Simulation summary

Task: estimate the r²SCAN+SOC result for Ta2GeC (space group P63/mmc).
Answer: volume 14 Å³/atom

Q: What does r²SCAN with HSE06 band edges give for Zn vacancy in LiNbO3-type ZnGeO3 (space group R3c)?
A: The transition level above valence band (+2/+1) is 0.53 eV, the transition level below conduction band (+2/+1) is 3.14 eV, the transition level above valence band (-1/-2) is 1.23 eV and the transition level below conduction band (-1/-2) is 2.45 eV.

Task: estimate the r²SCAN+rVV10 with HSE06 band edges result for a copper vacancy (V_Cu) in Cu2InGaTe2Se2 (space group C2) (Wyckoff site 2b, x = 0, y = 0.27, z = 0.5).
Answer: transition level above valence band (0/-1) 0.03 eV and transition level below conduction band (0/-1) 0.94 eV

Task: estimate the DFT-r2SCAN result for HfTiSbP (space group P63mc).
Answer: shear modulus 77.2 GPa, Young's modulus 192 GPa, Poisson ratio 0.24, density 8.16 g/cm³, hydrostatic bulk modulus 123 GPa and universal anisotropy index 0.63